{"formula": "V₂Cr₄Ga₃N₃", "sg": "I4mm", "xc": "DFT (r2SCAN)", "cell volume (Z = 2) [Å³]": 284.6}
{"formula": "HfWO₅", "sg": "I4mm", "xc": "vdW-DF-cx", "cell volume (14 atoms) [Å³]": 270.6}
{"formula": "CdNiPt₃O₈", "sg": "R-3m", "xc": "r2SCAN+U", "unit-cell volume (hexagonal axes) [Å³]": 502.7, "number of formula units Z": 3}
{"formula": "ScPt₂Ag", "sg": "I4/mmm", "xc": "HSE12s", "conventional cell volume (8 atoms) [Å³]": 131.9}
{"formula": "CdTa₂O₆", "sg": "Imm2", "xc": "hybrid DFT (HSE06)", "unit cell volume [Å³]": 230.7, "number of formula units Z": 2, "volume per atom [Å³]": 12.82}
{"formula": "PbZr₂O₆", "sg": "P2₁/c", "xc": "DFT (r2SCAN)", "unit cell volume [Å³]": 227.9, "number of formula units Z": 2}
{"formula": "Pt₃Pd₃Ge₂Si", "sg": "Amm2", "xc": "DFT (PBEsol)", "unit-cell volume (Z = 2) [Å³]": 263.2}
{"formula": "Al₄TiO₈", "sg": "C2/m", "xc": "DFT (r2SCAN)", "cell volume V (Z = 2) [Å³]": 264.3, "volume per atom [Å³]": 10.17}